Simulation summary

| Compound | Symmetry | Case | Functional | Result | measured |
|---|---|---|---|---|---|
| LaMgPtZn2 | Imm2 | - | r²SCAN | G-modulus 25.0 GPa; modulus of elasticity in tension 67.6 GPa; Poisson's ratio 0.35; density ρ 7.92 g/cm³; bulk modulus of elasticity 75.6 GPa; universal anisotropy index A^U 0.81 | - |
| Pt2Sn3 | P63/mmc | Lu substituting for Sn (10-fold site), 4.17% Lu | r²SCAN | cell parameter a 4.376 angstrom; unit cell dimension c 13.05 angstrom; ⟨d⟩ from the doped site to its 10 NNs 3.063 angstrom; change in cell volume per atom 0.222 % | - |
| zinc monoxide (ZnO) | F-43m | temperature: 300 | HSE | BTE-calculated κ_latt in the direction of easiest heat flow at 300 K (DFT-HSE06) 59.64 W m-1 K-1; directionally averaged lattice thermal conductivity κL of the isotopically pure crystal at 300 K from the HSE06 phonon BTE 66.91 W m-1 K-1; HSE06-BTE ratio of four-phonon to total scattering for heat-conducting modes at T = 300 K 11.5 %; thermal-conductivity-weighted median phonon mean free path at 300 K from HSE06 BTE calculations 149.5 nm; HSE06 lattice thermal conductivity in the a direction at 300 K from the phonon BTE 59.64 W m-1 K-1; κ_lat along the b axis at 300 K from the phonon Boltzmann equation in HSE06 59.64 W m-1 K-1 | ZnO (wurtzite, P63mc): thermal conductivity = 60 W/(m K) (in the basal plane) |
| CaLaO2I | P21/m | - | HSE | calculated band gap 5.0 eV | - |
| La2CoGaSn | P4/mmm | 119Sn Mössbauer spectrum | r²SCAN | Sn isomer shift δ (vs. CaSnO3 or SnO2) 2.06 mm/s; nuclear quadrupole splitting of Sn 0.83 mm/s; tin electric field gradient (Vzz) -10.0 ×10²¹ V/m²; asymmetry parameter η of the Sn EFG tensor 0.00 | - |
| TlYGeSe3 | P21/m | - | r2SCAN+rVV10 | thallium electric field gradient (Vzz) -9.65 ×10²¹ V/m²; asymmetry parameter η of the Tl EFG tensor 0.79; yttrium electric field gradient (Vzz) -0.94 ×10²¹ V/m²; asymmetry parameter η of the Y EFG tensor 0.69; germanium electric field gradient (Vzz) -6.63 ×10²¹ V/m²; asymmetry parameter η of the Ge EFG tensor 0.30 | - |
| NaCa2OsO6(011) slab | P21/c | - | r²SCAN | E_surf 0.8 J m⁻² | - |
| uranium tetrafluoride oxide (UOF4) | R3m | (11-20) facet, F-terminated, with UOF2 beneath, from the bulk band edges | HSE | surface electron affinity χ 6.8 eV | - |
| LaYPd4 | F-43m | - | r²SCAN | V/N 19 Å³/atom | - |
| Gd2GeAt2 | P-3m1 | - | r2SCAN+rVV10 | average Bader volume of Gd 19.3 Å^3; average Bader volume of Ge 35.5 Å^3; average Bader volume of At 49.7 Å^3 | - |
| PtCoO2 | R-3m | (10-10)-plane biaxial strain: +3% | HISS | electronic density of states near the Fermi level (within about 0.2 eV) 0.053 states/eV per atom; E_strain 34.19 meV atom⁻¹; half-trace of the in-plane stress tensor (compression negative) 17.61 GPa | - |
| AgMgPO4 | I-4 | - | r²SCAN | bulk modulus K 74 GPa | - |